{"formula": "PrAlO3", "sg": "Pm-3m", "xc": "DFT-r2SCAN", "field gradient Vzz (Pr) [×10²¹ V/m²]": 0.00, "field gradient Vzz (Al) [×10²¹ V/m²]": 0.00, "field gradient Vzz (O) [×10²¹ V/m²]": 1.35, "field gradient's asymmetry (O)": 0.00, "quadrupole coupling size (O) [MHz]": 0.834, "highest NQR line (O) [MHz]": 0.250}
{"formula": "CuNa15Si16O16N16", "sg": "P1, triclinic", "xc": "DFT-r2SCAN", "hole self-trapping energy [eV]": 1.95, "depth of the self-trapped hole's level [eV]": 3.18}
{"formula": "BiNa2RbCl6", "sg": "R3, rhombohedral", "xc": "DFT-HSE06", "calculated least direct gap [eV]": 5.15, "calculated band gap with spin-orbit coupling [eV]": 3.98, "calculated least direct gap with spin-orbit coupling [eV]": 4.00}
{"formula": "C18H34MnN4O14", "sg": "P-1, triclinic", "xc": "r²SCAN + SOC", "spin magnetisation [T]": 0.09}
{"formula": "ordered Ba0.5Ca0.5Mg2Sb2", "sg": "Cmme, orthorhombic", "case": "2/2 superlattice", "xc": "DFT-HSE06", "formation energy [eV per atom]": -0.76}
{"formula": "Ga3CuAsPTe2", "sg": "I2_12_12_1, orthorhombic", "xc": "PET-MAD-S 1.6+D3(BJ) (machine-learned potential)", "bulk modulus [GPa]": 62}
{"formula": "AlVNb", "sg": "Imma, orthorhombic", "xc": "BEEF-vdW", "density of states within about 0.4 eV of the Fermi level [states/eV per atom]": 0.925}
{"formula": "Tl3MgBa", "sg": "I-4m2, tetragonal", "xc": "DFT-r2SCAN", "density [g/cm³]": 8.210, "mean distance to the nearest neighbour [Å]": 3.150, "lattice constant a [Å]": 4.905, "lattice constant c [Å]": 13.02, "mean distance from the Tl site to its first shell of neighbours [Å]": 3.018}